crystal, method, remark, result
orthorhombic CuTe (001) deposited on hexagonal LiPd (10-11), r2SCAN+rVV10, -, W_sep 1.26 J/m2; shortest film–substrate distance 2.57 Å; ΔΦ (film relative to the substrate) 1.10 eV
hexagonal PtSn (10-11) deposited on SiC (110) [F-43m], r2SCAN+rVV10, this method failed a lab check: work of separation, W_sep 2.48 J/m2
tetragonal Pt2Si (101) deposited on orthorhombic Al2TiO5 (010), r2SCAN+rVV10, this method failed a lab check: work of separation, W_sep 0.815 J/m2
tetragonal AlInP2 (001) [zincblende (100)] deposited on tetragonal BaMoO4 (001), r2SCAN+rVV10, -, W_sep 0.80 J/m2; shortest film–substrate distance 2.37 Å; interface dipole Δ 1.11 eV
α-CaF2 (111) deposited on β-ZrMo2O8 (20-1), r2SCAN+rVV10, -, W_sep 0.908 J/m2; shortest film–substrate distance 2.07 Å; interface dipole Δ -1.18 eV
rhombohedral CrGeTe3 (0001) deposited on trigonal CaMg2Sb2 (0001), r2SCAN+rVV10, -, W_sep 0.40 J/m2; shortest film–substrate distance 2.95 Å; interface dipole Δ 0.84 eV
P4/nmm CaHI(001) on I23 Bi12SiO20(110), r2SCAN+rVV10, -, W_sep 0.19 J/m2; shortest film–substrate distance 3.46 Å; interface dipole Δ 0.04 eV
tetragonal CdGeAs2 (110) deposited on cubic CdS (110), r2SCAN+rVV10, -, W_sep 1.14 J/m2; shortest cross-interface distance d_min 2.35 Å; interface dipole Δ -0.22 eV
cubic HfN (100) deposited on cubic BaO (100), r2SCAN+rVV10, this method failed a lab check: work of separation, W_sep 1.06 J/m2
cementite-type Cr3C (010) deposited on monoclinic La2Si2O7 (001), r2SCAN+rVV10, this method failed a lab check: work of separation, W_sep 1.92 J/m2
monoclinic CoGe (100) deposited on cubic InP (110), r2SCAN+rVV10, this method failed a lab check: work of separation, W_sep 1.67 J/m2
orthorhombic Sb2S3 (101) deposited on rhombohedral RbErS2 (10-11), r2SCAN+rVV10, -, W_sep 0.56 J/m2; shortest film–substrate distance 2.42 Å; interface dipole Δ 1.85 eV
tetragonal TiAl (001) deposited on hexagonal InN (10-10), r2SCAN+rVV10, this method failed a lab check: work of separation, W_sep 5.36 J/m2
spinel MgSc2S4 (110) deposited on orthorhombic GeSe (001), r2SCAN+rVV10, -, W_sep 0.51 J/m2; shortest film–substrate distance 2.26 Å; interface dipole Δ 0.29 eV
wolframite-type InNbO4 (010) deposited on tetragonal BaWO4 (101), r2SCAN+rVV10, -, W_sep 0.72 J/m2; shortest film–substrate distance 2.21 Å; interface dipole Δ 1.82 eV
R-3 CaPtF6(01-12) on Pbca HfO2(011), r2SCAN+rVV10, -, W_sep 0.974 J/m2; shortest film–substrate distance 2.15 Å; interface dipole Δ 0.403 eV
tetragonal FeNi (001) deposited on cubic ZrMo2 (100), r2SCAN+rVV10, -, W_sep 4.45 J/m2; shortest film–substrate distance 2.46 Å; ΔΦ (film relative to the substrate) 1.08 eV
loellingite FeAs2 (010) deposited on rhombohedral Al2O3 (01-12), r2SCAN+rVV10, -, W_sep 0.447 J/m2; shortest film–substrate distance 2.76 Å; interface dipole Δ 0.0253 eV
rhombohedral As (0001) deposited on body-centered cubic Na (111), r2SCAN+rVV10, -, W_sep 0.745 J/m2; shortest film–substrate distance 2.97 Å; ΔΦ (film relative to the substrate) 2.01 eV
"body-centered cubic W (110) deposited on hexagonal WC (10-10), coincidence cell 3", r2SCAN+rVV10, -, W_sep 6.05 J/m2; shortest film–substrate distance 1.99 Å; ΔΦ (film relative to the substrate) -0.408 eV
cubic InSb (110) deposited on monoclinic SrAl4O7 (001), r2SCAN+rVV10, -, W_sep 0.806 J/m2; shortest film–substrate distance 2.13 Å; interface dipole Δ 0.258 eV
hexagonal Ru (0001) deposited on tetragonal CoPt (101), r2SCAN+rVV10, -, W_sep 4.96 J/m2; shortest film–substrate distance 2.64 Å; ΔΦ (film relative to the substrate) 0.07 eV
hexagonal Mg (0001) deposited on rhombohedral Sr3P2O8 (0001), r2SCAN+rVV10, this method failed a lab check: work of separation, W_sep 0.361 J/m2
body-centered cubic Na (110) deposited on rutile-type RuO2 (101), r2SCAN+rVV10, -, W_sep 1.99 J/m2; shortest film–substrate distance 2.21 Å; ΔΦ (film relative to the substrate) -2.45 eV
Pm-3m PrCd(111) on C2/c Nb2O5(100), r2SCAN+rVV10, this method failed a lab check: work of separation, W_sep 1.90 J/m2
orthorhombic V3B4 (001) deposited on SiC (110) [F-43m], r2SCAN+rVV10, this method failed a lab check: work of separation, W_sep 4.53 J/m2
cubic SrTiO3 (110) deposited on monoclinic La2Si2O7 (011), r2SCAN+rVV10, -, W_sep 0.893 J/m2; shortest film–substrate distance 2.39 Å; interface dipole Δ 0.183 eV
interface between Pb (111) and Sr2TiO4 (001) (K2NiF4 type), r2SCAN+rVV10, this method failed a lab check: a work of adhesion's change between two substrates, W_sep 0.55 J/m2; work of adhesion (capped at twice the metal surface energy) 0.55 J/m2; wetting angle 79 degrees
chalcopyrite AgInTe2 (001) deposited on hexagonal CdS (10-10), r2SCAN+rVV10, -, W_sep 0.50 J/m2; shortest film–substrate distance 2.44 Å; interface dipole Δ -0.36 eV
Fd-3m YPt2(100) on P63/mmc LaSeF(10-10), r2SCAN+rVV10, this method failed a lab check: work of separation, W_sep 1.37 J/m2
Pm-3m ErMg(110) on Cc Cu2GeS3(010), r2SCAN+rVV10, this method failed a lab check: work of separation, W_sep 2.70 J/m2
orthorhombic YAlO3 (100) deposited on orthorhombic NaAlF4 (010), r2SCAN+rVV10, -, W_sep 0.80 J/m2; shortest film–substrate distance 2.20 Å; interface dipole Δ 1.56 eV